Computed values

Within r²SCAN+rVV10, KNiTe3 (P6_3/mmc) is found to have a cell volume of 302.2 Å³ and a number of formula units Z of 2.
Within r²SCAN, ZnSc3GaAl2O10 (P2/m) is found to have a volume of the unit cell of 365.2 Å³ and a number of formula units Z of 2.
Within r²SCAN, H6LiMg2Mn (Fm-3m) is found to have a conventional cell volume of 291.6 Å³ and a number of atoms in the cell of 40.
Within SevenNet-0 (machine-learned potential), P6Ta5 (P6_3/mcm) is found to have a volume of the conventional unit cell of 368.6 Å³ and a number of formula units Z of 2.
MgO4Pb3 (P4/mmm) was studied in SevenNet-0 (machine-learned potential), where its unit-cell volume (8 atoms) equals 140.5 Å³.
Within GGA-PBEsol, vacancy-ordered double perovskite cesium hexachlorotellurate(IV) (Fm-3m) is found to have a unit cell volume of 1134 Å³ and a number of formula units Z of 4.
CoMnB2O5 (P-1) was studied in r²SCAN+U, where its conventional cell volume equals 181.6 Å³ and its number of formula units Z equals 2.
antiperovskite AlLa3N (Pm-3m) was studied in GGA-PBEsol, where its unit cell volume equals 126.9 Å³ and its number of formula units Z equals 1.
Within rVV10, Pb4C3Ge (P3m1) is found to have a unit cell volume of 182.7 Å³, a number of atoms in the cell of 8 and a volume per atom of 22.84 Å³.
B2TiW (Pmc2_1) was studied in r²SCAN, where its cell volume V (Z = 2) equals 82.08 Å³ and its volume per atom equals 10.26 Å³.
Al2N2OSZn2 (Pm) was studied in MS1, where its unit cell volume equals 104.2 Å³, its number of formula units Z equals 1 and its volume per atom equals 13.02 Å³.
Within HSEsol, CrIrTa2 (P4/mmm) is found to have a conventional cell volume (Z = 1) of 59.64 Å³.